Calculated properties

VSnF4 (space group Cmmm); DFT-HSE06; calculated direct band gap 2.20 eV; calculated fundamental gap including spin–orbit effects 2.02 eV
BiAc2H3 (space group C2/m); DFT-HSE06; calculated direct band gap 1.39 eV; calculated fundamental gap including spin–orbit effects 0.79 eV; calculated minimum direct band gap with spin-orbit coupling 1.06 eV
C8H14Cl5InN6O3 (space group P-1); r2SCAN+rVV10; calculated direct band gap 3.33 eV
NbAl3O6 (space group P63/mmc); DFT-HSE06; calculated direct band gap 2.80 eV; calculated fundamental gap including spin–orbit effects 2.46 eV
SbB3N3 (space group P-3); DFT-HSE06; calculated direct band gap 1.43 eV
V2Ag2O7 (space group C2/c); r2SCAN+U; calculated direct band gap 0.66 eV
Bi2SbAsO8 (space group P-1); DFT-HSE06; calculated direct band gap 4.29 eV
YTm2Cs3S6 (space group C2/m); DFT-HSE06 (remark: 4f levels left out); calculated direct band gap 3.39 eV
GdSbTe3 (space group R3m); DFT-HSE06; calculated direct band gap 1.10 eV; calculated fundamental gap including spin–orbit effects 0.61 eV
MnS2O6F2 (space group P-3); GW (G0W0@r2SCAN); calculated direct band gap 7.88 eV; calculated fundamental gap including spin–orbit effects 7.81 eV; quasi-particle pole strength at the valence band top 0.79; Z factor at the conduction band edge 0.87
SnCdCu2Te2Se2 (space group C2); DFT-HSE06; calculated direct band gap 0.69 eV; calculated fundamental gap including spin–orbit effects 0.55 eV
MnSrCsI6 (space group P1); r2SCAN+U+rVV10; calculated direct band gap 1.54 eV; calculated fundamental gap including spin–orbit effects 1.44 eV
LuPrTeO6 (space group I4); r2SCAN0 (remark: 4f levels left out); calculated direct band gap 6.44 eV
C18H16Cl2N2O2 (space group P-1); r2SCAN+rVV10; calculated direct band gap 4.12 eV
WZrO4 (space group Pmn21); DFT-r2SCAN; calculated direct band gap 1.08 eV
HfCrSc2S6 (space group R3); DFT-HSE06; calculated direct band gap 1.56 eV; calculated fundamental gap including spin–orbit effects 1.51 eV
C12H25NO13 (space group P1); DFT-HSE06; calculated direct band gap 6.35 eV; calculated fundamental gap including spin–orbit effects 6.32 eV
Si7C (space group P-43m); GW (G0W0@HSE06); calculated direct band gap 0.85 eV; quasi-particle pole strength at the valence band top 0.78; Z factor at the conduction band edge 0.79
ordered ScSI0.5Cl0.5 (space group Pmm2); DFT-HSE06; calculated direct band gap 2.67 eV; calculated fundamental gap including spin–orbit effects 2.48 eV; calculated minimum direct band gap with spin-orbit coupling 2.56 eV